Task: estimate the r2SCAN+SOC result for TiVCrMn (space group P4mm).
Answer: Ti orbital magnetic moment (spin quantization axis along c) -0.004 Bohr magnetons, V orbital magnetic moment (spin quantization axis along c) -0.020 Bohr magnetons, Ti orbital magnetic moment (spin quantization axis along a) -0.006 Bohr magnetons and V orbital magnetic moment (spin quantization axis along a) -0.021 Bohr magnetons